First-principles data

Formula, Space group, Case, Theory, Remark, Unpaired electrons (charge 0), Unpaired electrons (charge -1)
AgSnO(PO4), No. 15, Al_Sn, r2SCAN with HSE06 band edges, further charges may be stable, 1, 0.00